DFT results

Within DFT-r2SCAN, Cd15O8PdTe8 in No. 5 is found to have a bulk modulus of 65 GPa.
C11H11CuNO7 in P-1 was studied in r2SCAN+rVV10, where its bulk over shear modulus equals 2.25, its longitudinal sound speed equals 4.29 km/s, its transverse sound speed equals 2.26 km/s, its mean sound speed equals 2.53 km/s, its Debye temperature equals 360 K and its minimum lattice thermal conductivity equals 1.1 W/(m K).
Within DFT-r2SCAN, ZrNiCuGa in F-43m is found to have an elastic constant (C11) of 195 GPa, an elastic constant (C12) of 136 GPa and an elastic constant (C44) of 62.3 GPa.
Within r2SCAN+rVV10, Pnma Pt2Ge3(001) on R-3m KErS2(0001) is found to have a shortest distance across of 3.32 Å and an interface dipole of 2.68 eV.
Electrons in CsHSO4 in P21/c was studied in r2SCAN + spin-orbit coupling, where its highest power factor over relaxation time (600 K) equals 8.1 ×10¹⁰ W/(m K² s) and its highest power factor over relaxation time (900 K) equals 15 ×10¹⁰ W/(m K² s).
Within DFT-PBEsol, Pt6Si5 in No. 11 is found to have a plasma energy of 3.0 eV, a root mean square Fermi speed of 0.65 ×10⁶ m/s, a coupling weighted logarithmic mean phonon energy of 9.5 meV, a coupling weighted root mean square phonon energy of 18 meV, a lambda times mean square phonon energy of 100 meV² and a phonon energy below which half of lambda lies of 8.4 meV.
Within DFT-r2SCAN, Ag4Hg4V3O12(PO4) in C2 is found to have a formation energy of -1.4 eV/atom.
Within DFT-r2SCAN, CrNi5P in No. 123 is found to have a log moment slope with log volume of 0.58 and a hydrostatic bulk modulus of 199 GPa.